Simulation summary

Formula & Symmetry & Theory & Unit cell volume (8 atoms) [Å³] \\
\hline
CoNi2Pt & I-4m2 & DFT-r2SCAN & 95.68 \\